First-principles data

single-layer SnS2 supported on Al(111) by r²SCAN+rVV10 (remark: the sheet didn't stay whole) → unrelaxed separation energy per unit area 6.59 J m⁻², interlayer spacing at the contact 1.64 Å, contact work function 4.12 eV, change in vacuum level upon adsorption of the 2D material 1.87 eV
ordered AgGa0.5Al0.5Te2 in I-4 by r²SCAN + spin-orbit coupling → σa/τ (undoped, 600 K) 9.2e-05 ×10¹⁸ per Ω m s, σa/τ (undoped, 900 K) 0.0057 ×10¹⁸ per Ω m s, intrinsic c-axis conductivity normalised by the relaxation time τ at 600 K 9.8e-05 ×10¹⁸ per Ω m s, intrinsic c-axis conductivity normalised by the relaxation time τ at 900 K 0.0057 ×10¹⁸ per Ω m s
NaGaTe2 in I4/mcm by r²SCANh → V/N 29.1 A^3/atom
Rb2PuAs2O6 in P-3m1 by r²SCAN+U → modulus of the Pu atomic spin moment with SO coupling 3.41 μ_B